formula; symmetry; case; theory; result
B2 Cr1 O6 Y1; #148; at 600 K; r2SCAN+U; "50% thermal conductivity accumulation frequency at 100 nm grain size 104 cm-1; 90% thermal conductivity accumulation frequency at 100 nm grain size 310 cm-1"
spinel mercury chromium sulfide; -; at 300 K; r²SCAN; "50% thermal conductivity accumulation frequency at 100 nm grain size 140 cm-1; 90% thermal conductivity accumulation frequency at 100 nm grain size 215 cm-1"
spinel Y₂CdS₄; -; at 300 K; r2SCAN+rVV10; "50% thermal conductivity accumulation frequency at 100 nm grain size 53 cm-1; 90% thermal conductivity accumulation frequency at 100 nm grain size 151 cm-1"
Mg2 Mo1 N4 Sr1; #31; at 600 K; r²SCAN; "50% thermal conductivity accumulation frequency at 100 nm grain size 69 cm-1; 90% thermal conductivity accumulation frequency at 100 nm grain size 257 cm-1"
H1 Na2 O5 P1 Zn1; #14; at 300 K; r²SCAN; 90% thermal conductivity accumulation frequency at 100 nm grain size 168 cm-1
Na2MoO3(SeO3); P213; at 300 K; r²SCAN; "50% thermal conductivity accumulation frequency at 100 nm grain size 41 cm-1; 90% thermal conductivity accumulation frequency at 100 nm grain size 114 cm-1"
perovskite NdRhO₃; -; at 300 K; r²SCAN; "50% thermal conductivity accumulation frequency at 100 nm grain size 89 cm-1; 90% thermal conductivity accumulation frequency at 100 nm grain size 234 cm-1"
CuSeO4; Pnma; at 300 K; r²SCAN; "50% thermal conductivity accumulation frequency at 100 nm grain size 69 cm-1; 90% thermal conductivity accumulation frequency at 100 nm grain size 220 cm-1"
Al2O3; Pbca; at 300 K; r²SCAN; "50% thermal conductivity accumulation frequency at 100 nm grain size 183 cm-1; 90% thermal conductivity accumulation frequency at 100 nm grain size 403 cm-1"
ordered Mg₀.₅Zn₀.₅S; #122; at 300 K; r²SCAN; "50% thermal conductivity accumulation frequency at 100 nm grain size 71 cm-1; 90% thermal conductivity accumulation frequency at 100 nm grain size 158 cm-1"
Mg6CdZnO8; P4/mmm; at 600 K; r²SCAN; "50% thermal conductivity accumulation frequency at 100 nm grain size 119 cm-1; 90% thermal conductivity accumulation frequency at 100 nm grain size 396 cm-1"
monoclinic lutetium nickelate; -; at 600 K; r2SCAN+U; "50% thermal conductivity accumulation frequency at 100 nm grain size 72 cm-1; 90% thermal conductivity accumulation frequency at 100 nm grain size 289 cm-1"
F1 Na5 O16 Si4 Tb4; #82; at 300 K; r²SCAN; "50% thermal conductivity accumulation frequency at 100 nm grain size 54 cm-1; 90% thermal conductivity accumulation frequency at 100 nm grain size 240 cm-1"
double perovskite Ca₂InSbO₆; -; at 600 K; r²SCAN; "50% thermal conductivity accumulation frequency at 100 nm grain size 78 cm-1; 90% thermal conductivity accumulation frequency at 100 nm grain size 385 cm-1"
Ca1 O6 Pt1 Sr3; #167; at 300 K; r²SCAN; "50% thermal conductivity accumulation frequency at 100 nm grain size 83 cm-1; 90% thermal conductivity accumulation frequency at 100 nm grain size 184 cm-1"
Ag1 Cr1 S4 Sn1; #74; at 600 K; r²SCAN; "50% thermal conductivity accumulation frequency at 100 nm grain size 48 cm-1; 90% thermal conductivity accumulation frequency at 100 nm grain size 205 cm-1"